Calculated properties

## Nb2RuPtSn2 (1 0 1) (space group #122), terminated by half a plane of Pt, with NbSn and Ru beneath
r2SCAN results
work function: 4.31 eV